{"formula": "Fr3Bi2Cl9", "sg": "R3m", "case": "gap: HSE06", "xc": "the Bethe-Salpeter equation (on r2SCAN's bands, from HSE06's gap)", "first bright exciton energy (based on the HSE06 gap) [eV]": 3.69}
{"formula": "Ba2SiO3(CO3)", "sg": "P21", "case": "gap: HSE06", "xc": "the Bethe-Salpeter equation (on r2SCAN's bands, from HSE06's gap)", "first bright exciton energy (based on the HSE06 gap) [eV]": 5.88}
{"formula": "Cs2TiBr6", "sg": "Fm-3m", "case": "gap: HSE06", "xc": "the Bethe-Salpeter equation (on r2SCAN's bands, from HSE06's gap)", "first bright exciton energy (based on the HSE06 gap) [eV]": 1.75}
{"formula": "NaTiO(PO4)", "sg": "Cc", "case": "gap: HSE06", "xc": "the Bethe-Salpeter equation (on r2SCAN's bands, from HSE06's gap)", "first bright exciton energy (based on the HSE06 gap) [eV]": 3.63}